DFT-r2SCAN predicts that VBi15Ba8O48 [P312] has a formation energy of -1.6 eV per atom.